Simulation summary

## cubic InAg₆Ba₁₂ in Im3̄
r²SCAN results
cohesive energy: 2.54 eV/atom
calculated density: 4.95 g cm⁻³

## trigonal AsNO in P3₂
AFQMC results
cohesive energy: 3.783 eV/atom

## rhombohedral NpPa₃Li₄Te₈ in R3̄m
r2SCAN+rVV10 results
cohesive energy: 4.34 eV/atom
calculated density: 7.13 g cm⁻³
spin-orbit-corrected formation energy per atom: -1.060 eV/atom

## rhombohedral HgZnO₂ in R3̄m
AFQMC results
cohesive energy: 2.818 eV/atom

## monoclinic Np₂CrTl₂S₆ in C2/m
r2SCAN+rVV10 results
cohesive energy: 4.63 eV/atom
calculated density: 6.49 g cm⁻³

## YbPt3 in Pm-3m
r²SCAN results
cohesive energy: 5.64 eV/atom
calculated density: 18.69 g cm⁻³
spin-orbit-corrected formation energy per atom: -0.869 eV/atom

## cubic Cu₃As in Pm3̄m
AFQMC results
cohesive energy: 3.030 eV/atom

## Y2ZrNi2 in Immm
r²SCAN results
cohesive energy: 4.92 eV/atom
calculated density: 6.12 g cm⁻³

## cubic AuSr₂Ba₆ in Fm3̄m
r²SCAN results
cohesive energy: 2.31 eV/atom
calculated density: 3.68 g cm⁻³
spin-orbit-corrected formation energy per atom: -0.174 eV/atom

## monoclinic PuSbI₆ in C2
r2SCAN+rVV10 results
cohesive energy: 2.78 eV/atom
calculated density: 5.43 g cm⁻³
spin-orbit-corrected formation energy per atom: -0.854 eV/atom

## tetragonal GaNaO₂ in I4̄2d
AFQMC results
cohesive energy: 4.495 eV/atom